{"compound": "NaVMo2O8", "space_group": "C2/c", "method": "r2SCAN", "net magnetic moment [μB per formula unit]": 0.00}
{"compound": "CrVMoO7", "space_group": "P-1, No. 2", "method": "r2SCAN", "remark": "other calculations of this phase find no net moment", "net magnetic moment [μB per formula unit]": 3.0}
{"compound": "AlV2O6", "space_group": "P21", "method": "r2SCAN+U", "remark": "the magnetic order is undecided", "net magnetic moment [μB per formula unit]": 1.00}
{"compound": "GdRhBi", "space_group": "P-62m, No. 189", "method": "r2SCAN", "net magnetic moment [μB per formula unit]": 7.2}
{"compound": "YbMn2Sb2", "space_group": "P-3m1", "method": "PBEsol", "remark": "not the ground state", "net magnetic moment [μB per formula unit]": 5.44}
{"compound": "Ta5Mo11", "space_group": "P4/mmm, No. 123", "method": "r2SCAN", "net magnetic moment [μB per formula unit]": 0.00}
{"compound": "Cs3KSn4", "space_group": "Cmcm", "method": "r2SCAN", "net magnetic moment [μB per formula unit]": 0.00}
{"compound": "BiSc3Ge6Te12", "space_group": "P-1, No. 2", "method": "r2SCAN", "net magnetic moment [μB per formula unit]": 0.00}
{"compound": "FePdPt6", "space_group": "P4/mmm, No. 123", "method": "r2SCAN", "net magnetic moment [μB per formula unit]": 5.4}
{"compound": "Sr2CoRuO6", "space_group": "C2/m, No. 12", "method": "r2SCAN+U", "net magnetic moment [μB per formula unit]": 0.00}
{"compound": "Zn2InN", "space_group": "P2_1/m, No. 11", "method": "r2SCAN", "net magnetic moment [μB per formula unit]": 0.00}
{"compound": "Ca3Al2Si3O12 garnet", "method": "HSE06", "net magnetic moment [μB per formula unit]": 0.00}
{"compound": "InHf2SbO8", "space_group": "C2/c, No. 15", "method": "r2SCAN", "net magnetic moment [μB per formula unit]": 0.00}
{"compound": "BaTi2Se4", "space_group": "P2/m, No. 10", "method": "PBEsol", "remark": "the magnetic order is undecided", "net magnetic moment [μB per formula unit]": 0.48}
{"compound": "CoCu2Al", "space_group": "R3m, No. 160", "method": "PBEsol", "remark": "another spin order may be lower", "net magnetic moment [μB per formula unit]": 0.94}
{"compound": "YMoB4", "space_group": "Pbam, No. 55", "method": "r2SCAN+rVV10", "net magnetic moment [μB per formula unit]": 0.00}
{"compound": "V9Se8", "space_group": "P1", "method": "r2SCAN", "net magnetic moment [μB per formula unit]": 0.00}
{"compound": "K4NiCr2O6", "space_group": "C2/m", "method": "r2SCAN", "net magnetic moment [μB per formula unit]": 0.00}
{"compound": "KNa4Cl5", "space_group": "R-3m, No. 166", "method": "r2SCAN", "net magnetic moment [μB per formula unit]": 0.00}
{"compound": "Bi3Te2Se2", "space_group": "C2/m, No. 12", "method": "r2SCAN+rVV10", "net magnetic moment [μB per formula unit]": 0.00}
{"compound": "Ba2SrTi2O7", "space_group": "Fmm2, No. 42", "method": "HSE06", "net magnetic moment [μB per formula unit]": 0.00}
{"compound": "NaH2BS3O12", "space_group": "C2", "method": "r2SCAN+rVV10", "net magnetic moment [μB per formula unit]": 0.00}
{"compound": "Mn2RuGaN", "space_group": "P4/mmm, No. 123", "method": "HSE06", "remark": "another spin order may be lower", "net magnetic moment [μB per formula unit]": 6.38}
{"compound": "KLi2WO3F3", "space_group": "P2_1/m, No. 11", "method": "r2SCAN+rVV10", "net magnetic moment [μB per formula unit]": 0.00}
{"compound": "RaNiS2", "space_group": "Cmcm", "method": "r2SCAN+rVV10", "net magnetic moment [μB per formula unit]": 0.00}
{"compound": "Ag4Zn7BeIn4Te16", "space_group": "I-4, No. 82", "method": "HSEsol", "net magnetic moment [μB per formula unit]": 0.00}
{"compound": "TiZnSb", "space_group": "P4/nmm, No. 129", "method": "r2SCAN", "net magnetic moment [μB per formula unit]": 0.3}
{"compound": "TaMnRuGa", "space_group": "F-43m, No. 216", "method": "r2SCAN", "remark": "other calculations of this phase find no net moment", "net magnetic moment [μB per formula unit]": 0.97}
{"compound": "Fe2CoNi", "space_group": "P2/m", "method": "r2SCAN", "net magnetic moment [μB per formula unit]": 7.92}
{"compound": "V4Pd4Ag3Au", "space_group": "C2", "method": "WC", "net magnetic moment [μB per formula unit]": 0.00}
{"compound": "Ca4Bi2Se", "space_group": "Cc, No. 9", "method": "r2SCAN+rVV10", "net magnetic moment [μB per formula unit]": 0.00}
{"compound": "AlGeTe3", "space_group": "P-31m, No. 162", "method": "HSE06+D3", "net magnetic moment [μB per formula unit]": 0.00}